DFT-r2SCAN predicts that tetragonal Al₄FeNi₃ (P4/mmm, #123) has a formation energy relative to the convex hull of 26 meV per atom, a cohesion energy of 4.68 eV per atom, a DOS at the Fermi level of 0.41 per eV per atom, a bare electronic specific heat coefficient γ of 7.76 mJ/(mol K²) and a density of 5.89 g/cm³. r2SCAN+rVV10 gives rhombohedral BiLa₄Te₃ (R3̄m, #166) a formation energy relative to the convex hull of 4 meV per atom, a cohesion energy of 5.09 eV per atom, a DOS at the Fermi level of 0.58 per eV per atom, a bare electronic specific heat coefficient γ of 10.88 mJ/(mol K²), a density of 6.93 g/cm³ and a formation enthalpy with spin-orbit coupling of -1.707 eV per atom. DFT-r2SCAN predicts that orthorhombic Ag₆CuZn₅ (Immm, #71) has a formation energy relative to the convex hull of 51 meV per atom, a cohesion energy of 2.38 eV per atom, a DOS at the Fermi level of 0.26 per eV per atom, a bare electronic specific heat coefficient γ of 7.3 mJ/(mol K²) and a density of 9.35 g/cm³. DFT-r2SCAN gives monoclinic GaNb₅Ru₆ (C2/m, #12) a formation energy relative to the convex hull of 60 meV per atom, a cohesion energy of 6.41 eV per atom, a DOS at the Fermi level of 0.72 per eV per atom, a bare electronic specific heat coefficient γ of 20.3 mJ/(mol K²) and a density of 10.26 g/cm³. DFT-r2SCAN gives tetragonal CInMnY₂ (P4/mmm, #123) a formation energy relative to the convex hull of 0.0 meV per atom, a cohesion energy of 4.82 eV per atom, a DOS at the Fermi level of 0.38 per eV per atom, a bare electronic specific heat coefficient γ of 4.55 mJ/(mol K²) and a density of 5.92 g/cm³. DFT-r2SCAN gives rhombohedral Al₃IrLa₂ (R3̄m, #166) a formation energy relative to the convex hull of 68 meV per atom, a cohesion energy of 4.96 eV per atom, a DOS at the Fermi level of 0.37 per eV per atom, a bare electronic specific heat coefficient γ of 5.16 mJ/(mol K²), a density of 7.36 g/cm³ and a formation enthalpy with spin-orbit coupling of -0.665 eV per atom. DFT-r2SCAN predicts that Au2AgGa (P4/mmm) has a formation energy relative to the convex hull of 87 meV per atom, a cohesion energy of 3.20 eV per atom, a DOS at the Fermi level of 0.30 per eV per atom, a bare electronic specific heat coefficient γ of 2.84 mJ/(mol K²), a density of 13.9 g/cm³ and a formation enthalpy with spin-orbit coupling of -0.062 eV per atom. r2SCAN+rVV10 predicts that orthorhombic BaTe₃Ti (C222₁, #20) has a formation energy relative to the convex hull of 57 meV per atom, a cohesion energy of 4.22 eV per atom, a DOS at the Fermi level of 0.16 per eV per atom, a bare electronic specific heat coefficient γ of 1.95 mJ/(mol K²), a density of 5.93 g/cm³ and a formation enthalpy with spin-orbit coupling of -1.283 eV per atom.